With r2SCAN+rVV10, we obtain for V4N [Pm-3m] a volume of the unit cell of 59.35 Å³, a number of formula units Z of 1 and a volume per atom of 11.87 Å³.